PBEsol+DMFT predicts that the (100) surface of Al$_{8}$Mo$_{2}$W in No. 12 (13.5 Å thick layer) has an electronic specific-heat coefficient γ of 14.88 mJ/(mol K²).
PBEsol+DMFT predicts that the (0001) surface of Sn$_{3}$Ni$_{2}$ in No. 194 (6.2 Å thick layer) has an electronic specific-heat coefficient γ of 6.840 mJ/(mol K²).
PBEsol+DMFT predicts that TiTa$_{3}$CN$_{3}$ in No. 6 has an electronic specific-heat coefficient γ of 12.296 mJ/(mol K²).
PBEsol+DMFT gives TiZrHf$_{2}$N$_{2}$ in No. 38 an electronic specific-heat coefficient γ of 7.620 mJ/(mol K²).
PBEsol+DMFT gives YV2Al4 in I4/mmm (on the lattice of YTi2Al4) an electronic specific-heat coefficient γ of 15.043 mJ/(mol K²).
PBEsol+DMFT gives MnFe$_{2}$ in No. 63 an electronic specific-heat coefficient γ of 20.982 mJ/(mol K²).
PBEsol+DMFT predicts that ScHfNi in P4/nmm has an electronic specific-heat coefficient γ of 6.696 mJ/(mol K²).
PBEsol+DMFT predicts that ScTiCoIn in P4mm has an electronic specific-heat coefficient γ of 13.848 mJ/(mol K²).
PBEsol+DMFT predicts that the (10$\bar{1}$1) surface of In$_{2}$Ti$_{3}$ in No. 166 (3.9 Å thick layer) has an electronic specific-heat coefficient γ of 30.980 mJ/(mol K²).
PBEsol+DMFT gives Al$_{5}$Co$_{4}$Ru in No. 65 an electronic specific-heat coefficient γ of 7.77 mJ/(mol K²).
PBEsol+DMFT predicts that the (111) surface of Pd$_{6}$BBi$_{2}$ in No. 225 (4.8 Å thick layer) has an electronic specific-heat coefficient γ of 17.010 mJ/(mol K²).
PBEsol+DMFT gives VCo6Ge in P4/mmm (-1.5% biaxial strain in the (001) plane, other dimensions held) an electronic specific-heat coefficient γ of 51.352 mJ/(mol K²).